Calculated properties

formula & symmetry & case & theory & remark & result \\
\hline
AgCuAl2S4 & I-42m & Al on Cu's site, in the growth that favours it most & r2SCAN with HSE06 band edges & further charges may be stable & formation energy at the VBM for charge state +2 -0.73 eV; formation energy at the VBM for charge state +1 1.34 eV; formation energy at the VBM for charge state 0 2.82 eV \\
SiSSe & P2$_{1}$/c & uniaxial ε_[001] = +2%, ε$_{⊥}$ = 0 & rev-vdW-DF2 & - & calculated smallest direct gap 2.581 eV \\
ordered Mg$_{0.5}$Zn$_{0.5}$O & Pmc2$_{1}$ & - & r2SCAN & - & highest polar longitudinal optical phonon frequency 671 cm⁻¹ \\
TaVO$_{5}$ & P2$_{1}$/c & Ta$_{i}$ & r2SCAN with HSE06 band edges & further charges may be stable & trap level E$_{t}$ − E$_{v}$ (5+/4+) 2.67 eV; trap depth E$_{c}$ − E$_{t}$ (5+/4+) 0.94 eV \\
ordered ZnSe$_{0.5}$Te$_{0.5}$ & Cm & - & r2SCAN & - & ΔE$_{f}$ -0.69 eV/atom \\
CsK$_{2}$ScF$_{6}$ & P2$_{1}$/c & - & r2SCAN shifted to the HSE06 gap & - & refractive index n (λ → ∞) 1.44; high-frequency dielectric constant 2.08; RI at 589 nm 1.45; birefringence in the long-wavelength limit 0.006; birefringence Δn at 589 nm 0.007; Abbe value 84 \\
BeSnP$_{2}$ & I$\bar{4}$2d & Be$_{Sn}$, Δμ at the growth limit of lowest defect ΔH$_{f}$ & r2SCAN with HSE06 band edges & further charges may be stable & formation energy at the VBM for charge state -1 2.47 eV; formation energy at the VBM for charge state -2 2.61 eV \\
YSc$_{5}$In$_{4}$ & P4/mmm & - & r2SCAN & - & maximum integrated spin magnetization within an atomic sphere 0.44 μB \\